DFT (r2SCAN) run on tetragonal NbBa2O4 (I4/mmm, no. 139), (101) facet, terminated by half a plane of O over Ba finished: surface energy per unit area = 0.90 J m⁻²
DFT (r2SCAN) run on tetragonal Ce2SrSe4 (I-42d, no. 122), (112) facet (remark: may be polar) finished: surface energy per unit area = 0.65 J m⁻²
EAM (force field) run on trigonal NiPtCo2Fe2 (P-3m1, no. 164), (10-10) facet, 14.0 Å slab finished: surface energy per unit area = 2.29 J m⁻²
DFT (r2SCAN) run on rhombohedral sodium antimony hexafluoride (NaSbF6) (R-3, no. 148), (11-26) facet finished: surface energy per unit area = 0.22 J m⁻²
r2SCAN+D3(BJ)-ATM run on BaScAu (P4/nmm), (100) surface, 7.2 Å film finished: surface energy per unit area = 0.88 J m⁻²
DFT (r2SCAN) run on cubic antiperovskite Ca3PN, (110) facet, differently terminated (remark: may be polar) finished: surface energy per unit area = 1.77 J m⁻²
DFT (r2SCAN) run on κ-aluminum(III) oxide, (010) facet, terminated by O over half a plane of O and Al finished: surface energy per unit area = 1.92 J m⁻² [experimental value: Al2O3 (phase not stated): mean surface energy = 0.905 J/m² (face)]
DFT (r2SCAN) run on orthorhombic PdHf3C (Cmcm, no. 63), (010) facet finished: surface energy per unit area = 2.03 J m⁻²
DFT (r2SCAN) run on MgCdZn2S4 (I-42m), (103) surface finished: surface energy per unit area = 0.70 J m⁻²
DFT (r2SCAN) run on rhombohedral ordered W0.25Mo0.75 (R-3m, no. 166), (02-21) facet, terminated by WMo3 over WMo3 finished: surface energy per unit area = 3.15 J m⁻²
r2SCAN+rVV10 run on orthorhombic Sb6O13 (Imm2, no. 44), (100) facet (remark: perhaps lowered by a distortion) finished: surface energy per unit area = 1.14 J m⁻²
hybrid DFT (HSE06) run on rhombohedral ZnAg2Sr (R-3m, no. 166), (11-20) facet, 6.8 Å slab (remark: doubtful: it includes the strain energy of another functional's geometry) finished: surface energy per unit area = 0.69 J m⁻²
r2SCAN+rVV10 run on In3AsSe3 (Cm), (201) surface finished: surface energy per unit area = 0.55 J m⁻²
SG4 run on CaY2Cu6 (P6/mmm), (10-10) surface, 6.3 Å film (remark: doubtful: it includes the strain energy of another functional's geometry) finished: surface energy per unit area = 1.45 J m⁻²
r2SCAN+rVV10 run on CdInSbS (R3m), (11-20) surface, ending in CdInSbS over CdInSbS finished: surface energy per unit area = 0.41 J m⁻²
r2SCAN+rVV10 run on orthorhombic TaAg3Te2Se2 (Cmm2, no. 35), (100) facet, terminated by Te over half a plane of Ag and AgTaSe2 finished: surface energy per unit area = 0.36 J m⁻²